Compound & Symmetry & System & Method & Remark & Result \\
\hline
Ge₇Si₂C & R3m & at 12 GPa & DFT (r2SCAN) & - & density of states within about 0.2 eV of the Fermi energy 0.094 states/eV per atom \\
Sn2MnReO6 & Fm-3m & - & DFT (PBEsol) & doubtful & density of states within about 0.2 eV of the Fermi energy 0.376 states/eV per atom; spin polarization near E_F -12.27 %; maximum spin magnetic moment on a single atom 3.011 Bohr magnetons \\
Hf₂ZnN & R3̄m & +1.2% biaxial strain in the (0001) plane & DFT (PBEsol) & - & density of states within about 0.2 eV of the Fermi energy 0.407 states/eV per atom; energy difference ΔE with respect to the unstrained lattice 3.738 meV/atom; mean in-plane normal stress in the tension-positive convention 3.356 GPa \\
CrB-type NiB & - & +4.5% shear strain between [010] and [100] & LDA (VWN) & - & density of states within about 0.2 eV of the Fermi energy 0.292 states/eV per atom; mean carrier speed at the Fermi energy 4.462 10⁵ m/s \\